[r²SCAN] Na4NiMn3S8 in R-3m: volume of the conventional unit cell (hexagonal axes) = 861.1 Å³, number of formula units Z = 3, volume per atom = 17.94 Å³
[MACE-MPA-0 (machine-learned potential)] In2GaAl3N6 in Cm: unit cell volume (Z = 2) = 297.7 Å³
[BEEF-vdW] HfCoNiGa in Imm2: volume of the unit cell (8 atoms) = 111.5 Å³
[LDA] InCuO in Cmme: unit cell volume (12 atoms) = 194.6 Å³
[AM05] TiPdZnIn in F-43m: unit cell volume = 256.9 Å³, number of atoms in the cell = 16
[HSE] W3Si2Ge4 in C2: unit-cell volume = 258.7 Å³, number of atoms in the cell = 18
[r²SCAN] In2AlAsSb2 in Imm2: unit cell volume (Z = 2) = 368.4 Å³
[r²SCAN+rVV10] LiVO3 in P21/c: unit cell volume = 455.2 Å³, number of atoms in the cell = 40, volume per atom = 11.38 Å³
[r²SCAN+D3(BJ)] TeS2 in C2: unit-cell volume = 162.9 Å³, number of formula units Z = 2
[rev-vdW-DF2] GaBN2 in Aem2: conventional cell volume (16 atoms) = 174.3 Å³
[PET-OMat-S (machine-learned potential)] ZrPbSi3Ge5 in P1: unit cell volume (Z = 1) = 223.7 Å³
[r²SCAN] Tl2Hg6Te7 in P-421m: conventional cell volume (30 atoms) = 1096 Å³